Simulation summary

| Crystal | Symmetry | Functional | Result |
|---|---|---|---|
| CoWAs₂ (cobalt tungsten arsenide) | P6₃/mmc, no. 194 | HSE06 | cell volume (Z = 2) 116.7 Å³; volume per atom 14.59 Å³ |
| Mn₃Ga₄ intermetallic | C2/m, no. 12 | r2SCAN | cell volume (14 atoms) 217.4 Å³ |
| cubic Ti₂MgO₄ | - | PET-OMAD-S (machine-learned potential) | cell volume 598.8 Å³; number of formula units Z 8 |
| Mg₃Cu₂Pb₂P₄ (magnesium copper lead phosphide) | P3̄m1, no. 164 | PBEsol | cell volume 210.3 Å³; number of formula units Z 1 |
| Ni₃PdAs₄ (nickel palladium arsenide) | P3̄m1, no. 164 | r2SCAN | cell volume (Z = 1) 119.1 Å³; volume per atom 14.89 Å³ |
| BaWAs₃ (barium tungsten arsenide) | C2/m, no. 12 | PBEsol | cell volume (Z = 4) 557.8 Å³; volume per atom 27.89 Å³ |
| TaAg₃SSe₃ | R3m, no. 160 | LDA | cell volume (hexagonal axes) 637.3 Å³; number of formula units Z 3; volume per atom 26.55 Å³ |
| titanium(III) oxide | Cc, no. 9 | r²SCAN+U | cell volume (Z = 4) 216.8 Å³ |
| chalcopyrite zinc silicon arsenide | - | r2SCAN | cell volume (Z = 4) 343.4 Å³ |
| stannite-type copper cadmium tin selenide | - | rev-vdW-DF2 | cell volume (16 atoms) 398.4 Å³ |
| Rb₃Ag₃Sb₂ (rubidium silver antimonide) | R3̄m, no. 166 | r2SCAN | cell volume (hexagonal axes) 816.6 Å³; number of formula units Z 3 |
| lime (calcium oxide) | - | optB88-vdW | cell volume (8 atoms) 111.8 Å³ |
| Y7WSi8O28 | P1 | r²SCAN0 | cell volume 551.3 Å³; number of formula units Z 1 |
| SnPSe | Immm, no. 71 | PBEsol | cell volume 292.4 Å³; number of formula units Z 4 |
| Zr₆SiI₁₂ | R3̄, no. 148 | r²SCAN+rVV10 | cell volume (hexagonal axes, Z = 3) 1895 Å³; volume per atom 33.25 Å³ |
| NaLiSrMgF6 | Pc | r2SCAN | cell volume 233.6 Å³; number of formula units Z 2 |